First-principles data

* IrBiS [P213]: SCAN ΔH_f -0.30 eV per atom
* MoSi3C4 [Cm, #8]: r²SCAN+D3(BJ)-ATM ΔH_f 0.06 eV per atom
* Tl4Nb2S11 [P-1, #2]: DFT (PBE) ΔH_f -0.57 eV per atom
* ScZr14Ta [Amm2]: r2SCAN meta-GGA ΔH_f 0.08 eV per atom